Calculated properties

InHg2AuTe4 in I-42m | PET-OMAD-S (machine-learned potential) | unit cell volume (Z = 2) 539.1 Å³
LuYO3 in P3m1 | DFT-PBE | unit cell volume (Z = 1) 66.89 Å³
Pd5Mn in P-62m | DFT (LDA) (remark: not the ground state) | volume of the conventional unit cell (6 atoms) 84.16 Å³
Pd4Rh2Co3 in I4/mmm | DFT (r2SCAN) | unit-cell volume 244.3 Å³ | number of formula units Z 2
RbSnIO6 in P6322 | DFT (r2SCAN) | unit cell volume (18 atoms) 308.5 Å³ | volume per atom 17.14 Å³
V2Hf2CN2 in Imm2 | DFT-PBEsol | unit cell volume (Z = 2) 161.2 Å³
Cd2Si2SbP3 in C2 | r2SCAN+rVV10 | volume of the unit cell 368.0 Å³ | number of formula units Z 2
W5Hf3Si2H10 in P4mm | DFT (r2SCAN) | cell volume V 191.2 Å³ | number of atoms in the cell 20 | volume per atom 9.560 Å³
K2AgSb in Cmcm | r2SCAN+rVV10 | volume of the unit cell (Z = 4) 533.1 Å³
SnAg4 in I4/m | SOGGA | cell volume V (10 atoms) 175.1 Å³
CuPt2Mg3 in P4/mmm | rSCAN | cell volume (Z = 1) 91.93 Å³
Pt2Ti2Ca in I4/mmm | PET-OMat-S (machine-learned potential) | cell volume V (10 atoms) 204.1 Å³
Lu3PbC in Pm-3m | PET-OMAD-S (machine-learned potential) | unit-cell volume (5 atoms) 106.3 Å³ | volume per atom 21.25 Å³
AlInZnSe4 in I-4 | DFT (r2SCAN) | cell volume (14 atoms) 364.1 Å³ | volume per atom 26.01 Å³
Mn4Ca4Si3C in P4mm | DFT (r2SCAN) | unit cell volume (12 atoms) 232.9 Å³
Ce2C2Cl in C2/c | DFT (r2SCAN) | unit cell volume 393.2 Å³ | number of formula units Z 4